{"formula": "Li3In2", "sg": "R-3m", "xc": "DFT (r2SCAN)", "unscreened Drude plasma frequency ħω_p [eV]": 5.47, "lowest bare plasma energy over all polarisations [eV]": 4.79, "energy of the lowest plasmon mode [eV]": 11.27, "solar absorptivity of the opaque material [%]": 44, "visible light transmittance of a 10 nm film [%]": 21, "energy width ΔE of the hyperbolic window [eV]": 0.00}
{"formula": "YNiGe3", "sg": "I4mm", "xc": "DFT (r2SCAN)", "unscreened Drude plasma frequency ħω_p [eV]": 4.75, "lowest bare plasma energy over all polarisations [eV]": 2.64, "energy of the lowest plasmon mode [eV]": 16.11, "plasmonic figure of merit −ε′/ε″ at 633 nm": 0.14, "solar absorptivity of the opaque material [%]": 37, "visible light transmittance of a 10 nm film [%]": 16}
{"formula": "Mg₃Pd₃Ga₂", "sg": "Cmcm", "xc": "DFT (r2SCAN)", "unscreened Drude plasma frequency ħω_p [eV]": 5.40, "lowest bare plasma energy over all polarisations [eV]": 4.45, "energy of the lowest plasmon mode [eV]": 13.45, "plasmonic figure of merit −ε′/ε″ at 633 nm": 1.5, "solar absorptivity of the opaque material [%]": 25, "visible light transmittance of a 10 nm film [%]": 39}
{"formula": "YNiIn", "sg": "P-62m", "xc": "DFT (r2SCAN)", "unscreened Drude plasma frequency ħω_p [eV]": 3.79, "lowest bare plasma energy over all polarisations [eV]": 3.06, "solar absorptivity of the opaque material [%]": 44, "visible light transmittance of a 10 nm film [%]": 23, "average interband contribution to Im(ε) in the 800–2500 nm range": 27}
{"formula": "Sr₂Cu₃AuAs₄", "sg": "P-4m2", "xc": "DFT (r2SCAN)", "unscreened Drude plasma frequency ħω_p [eV]": 4.33, "lowest bare plasma energy over all polarisations [eV]": 2.45, "energy of the lowest plasmon mode [eV]": 14.43, "solar absorptivity of the opaque material [%]": 49, "visible light transmittance of a 10 nm film [%]": 41, "energy width ΔE of the hyperbolic window [eV]": 0.23}
{"formula": "Sc4Ni3Pt", "sg": "R-3m", "xc": "DFT (r2SCAN)", "unscreened Drude plasma frequency ħω_p [eV]": 5.78, "lowest bare plasma energy over all polarisations [eV]": 5.73, "energy of the lowest plasmon mode [eV]": 13.05, "plasmonic figure of merit −ε′/ε″ at 633 nm": 0.24, "solar absorptivity of the opaque material [%]": 40, "visible light transmittance of a 10 nm film [%]": 50}
{"formula": "Rh₅Ir", "sg": "C2/m", "xc": "DFT (r2SCAN)", "unscreened Drude plasma frequency ħω_p [eV]": 8.67, "lowest bare plasma energy over all polarisations [eV]": 8.50, "energy of the lowest plasmon mode [eV]": 9.09, "plasmonic figure of merit −ε′/ε″ at 633 nm": 1.1, "solar absorptivity of the opaque material [%]": 17, "visible light transmittance of a 10 nm film [%]": 9}
{"formula": "Cs₃AgPb₂Br₉", "sg": "P-3m1", "xc": "r2SCAN+rVV10", "unscreened Drude plasma frequency ħω_p [eV]": 1.75, "energy of the lowest plasmon mode [eV]": 14.73, "solar absorptivity of the opaque material [%]": 85, "visible light transmittance of a 10 nm film [%]": 93, "energy width ΔE of the hyperbolic window [eV]": 0.00, "average interband contribution to Im(ε) in the 800–2500 nm range": 2.5}
{"formula": "Sr2PdGa2", "sg": "C2/m", "xc": "DFT (r2SCAN)", "unscreened Drude plasma frequency ħω_p [eV]": 3.25, "lowest bare plasma energy over all polarisations [eV]": 1.83, "energy of the lowest plasmon mode [eV]": 11.43, "plasmonic figure of merit −ε′/ε″ at 633 nm": 0.58, "solar absorptivity of the opaque material [%]": 38, "visible light transmittance of a 10 nm film [%]": 38}
{"formula": "BaPdAgGe₂", "sg": "I-4m2", "xc": "DFT (r2SCAN)", "unscreened Drude plasma frequency ħω_p [eV]": 4.88, "lowest bare plasma energy over all polarisations [eV]": 4.37, "energy of the lowest plasmon mode [eV]": 11.59, "plasmonic figure of merit −ε′/ε″ at 633 nm": 0.16, "solar absorptivity of the opaque material [%]": 46, "visible light transmittance of a 10 nm film [%]": 44}
{"formula": "TaPdGe", "sg": "Pnma", "xc": "DFT (r2SCAN)", "unscreened Drude plasma frequency ħω_p [eV]": 3.03, "lowest bare plasma energy over all polarisations [eV]": 2.67, "energy of the lowest plasmon mode [eV]": 19.95, "solar absorptivity of the opaque material [%]": 48, "visible light transmittance of a 10 nm film [%]": 23, "energy width ΔE of the hyperbolic window [eV]": 0.00}
{"formula": "La₂ScAlO", "sg": "P4/mmm", "xc": "DFT (r2SCAN)", "unscreened Drude plasma frequency ħω_p [eV]": 2.62, "lowest bare plasma energy over all polarisations [eV]": 2.37, "energy of the lowest plasmon mode [eV]": 8.74, "solar absorptivity of the opaque material [%]": 43, "visible light transmittance of a 10 nm film [%]": 24, "energy width ΔE of the hyperbolic window [eV]": 0.00}
{"formula": "Mg₃Ni₂Ga₉", "sg": "Immm", "xc": "DFT (r2SCAN)", "unscreened Drude plasma frequency ħω_p [eV]": 5.09, "lowest bare plasma energy over all polarisations [eV]": 4.55, "energy of the lowest plasmon mode [eV]": 14.57, "plasmonic figure of merit −ε′/ε″ at 633 nm": 0.22, "solar absorptivity of the opaque material [%]": 33, "visible light transmittance of a 10 nm film [%]": 13}
{"formula": "ScZr₂N₃", "sg": "Immm", "xc": "DFT (r2SCAN)", "unscreened Drude plasma frequency ħω_p [eV]": 6.94, "lowest bare plasma energy over all polarisations [eV]": 5.98, "energy of the lowest plasmon mode [eV]": 2.71, "width Δ(ħω) of the transparency band above the plasmon [eV]": 0.54, "plasmonic figure of merit −ε′/ε″ at 633 nm": 5.8, "solar absorptivity of the opaque material [%]": 22}
{"formula": "Sr₂AlGe₂", "sg": "C2/m", "xc": "DFT (r2SCAN)", "unscreened Drude plasma frequency ħω_p [eV]": 2.41, "lowest bare plasma energy over all polarisations [eV]": 1.99, "energy of the lowest plasmon mode [eV]": 12.45, "solar absorptivity of the opaque material [%]": 57, "visible light transmittance of a 10 nm film [%]": 31, "energy width ΔE of the hyperbolic window [eV]": 0.00}
{"formula": "IrPt₃", "sg": "P4/nmm", "xc": "DFT (r2SCAN)", "unscreened Drude plasma frequency ħω_p [eV]": 6.82, "lowest bare plasma energy over all polarisations [eV]": 5.88, "plasmonic figure of merit −ε′/ε″ at 633 nm": 1.1, "solar absorptivity of the opaque material [%]": 19, "visible light transmittance of a 10 nm film [%]": 15, "energy width ΔE of the hyperbolic window [eV]": 0.00}